{"compound": "Nb2Cr3Mn", "space_group": "R-3m", "method": "DFT-r2SCAN", "average spin moment per Cr atom including induced moments [μB]": 0.73, "average spin moment per Mn atom including induced moments [μB]": 2.19}
{"compound": "MoV₄W", "space_group": "F-43m", "method": "MACE-MPA-0 (machine-learned potential)", "B0 [GPa]": 212}
{"compound": "PdS₆Ti₃", "space_group": "P-31c", "method": "DFT-r2SCAN", "B0 [GPa]": 70}
{"compound": "Zr₅Al₃C (0001) [P6₃/mcm] on top of TmAu (111) [Pm-3m]", "method": "r2SCAN+rVV10", "shortest film–substrate distance [Å]": 2.42}
{"compound": "CdLa2MnO6", "space_group": "R-3", "method": "DFT-PBEsol", "mass density [g/cm3]": 7.056, "average nearest-neighbor distance [Å]": 2.025, "unit cell dimension a [Å]": 5.767, "c [Å]": 13.26, "avg. NN distance at the Cd site (6 neighbors) [Å]": 2.246}
{"compound": "β-calcium nitride", "method": "AMSET without the carriers' screening of phonons (r2SCAN's bands fitted to HSE06's, with spin-orbit coupling)", "polar optical phonon (POP) fraction of intrinsic hole scattering at 600 K [%]": 88, "AMSET p-type PF_best/PF_worst at 600 K and the optimal doping for the best axis": 1.4, "AMSET best-axis power factor S²σ at optimal hole doping at 600 K [μW/(cm K²)]": 8.8, "σ (p = 10¹⁹ cm⁻³, 600 K, AMSET) [S/cm]": 2, "hole mobility at p = 10¹⁹ cm⁻³ and 600 K (AMSET) [cm²/Vs]": 1}
{"compound": "Ag₂As₂O₇", "space_group": "Fd-3m", "method": "DFT-r2SCAN", "remark": "may be too low, without LO-TO splitting", "highest lattice vibrational frequency [1/cm]": 802}
{"compound": "CaCdCl₅In", "space_group": "C2/c", "method": "r2SCAN+rVV10", "average partial charge on calcium by Bader partitioning [e]": 1.60, "average partial charge on cadmium by Bader partitioning [e]": 1.18, "average partial charge on indium by Bader partitioning [e]": 0.83, "average partial charge on chlorine by Bader partitioning [e]": -0.72}
{"compound": "HgRh₂Se₄", "space_group": "Fd-3m", "system": "Hg antisite on the Rh site (Hg_Rh), growth conditions most conducive to defect formation", "method": "r2SCAN with HSE06 band edges", "remark": "further charges may be stable", "charge-state +1 formation energy (EF at the VB maximum) [eV]": 1.41, "charge-state 0 formation energy (EF at the VB maximum) [eV]": 1.69, "charge-state -1 formation energy (EF at the VB maximum) [eV]": 1.93}
{"compound": "Cs2Ag2ThSe4", "space_group": "C2/m", "method": "r2SCAN+rVV10", "volume [A^3/atom]": 30.4}
{"compound": "sodium manganese silicate", "space_group": "Pc", "method": "r2SCAN+U", "elastic constant C44 [GPa]": 36.4, "elastic constant C55 [GPa]": 40.0, "elastic constant C66 [GPa]": 23.8, "elastic constant C15 [GPa]": -0.5, "elastic constant C25 [GPa]": -1.5, "elastic constant C35 [GPa]": 0.7}
{"compound": "BaScZn₂", "space_group": "P4/mmm", "method": "DFT-r2SCAN", "product of resistivity and electron mean free path along the least favourable axis [×10⁻¹⁶ Ω m²]": 25.7}
{"compound": "NH4CH2NS2", "space_group": "Pca21", "method": "r2SCAN+rVV10", "volume [A^3/atom]": 10.8}
{"compound": "(100) Ge₂O₆Zr surface", "space_group": "C2/c", "system": "outermost layer O, subsurface Ge, O and O", "method": "DFT-r2SCAN", "γ_surf [J/m^2]": 0.68}
{"compound": "InPd₄Sc₃", "space_group": "R-3m", "method": "DFT-r2SCAN", "D(EF) [per eV per atom]": 0.50}
{"compound": "AgMgRhF6", "space_group": "P-31c", "method": "DFT-HSE06", "theoretical energy gap [eV]": 3.94}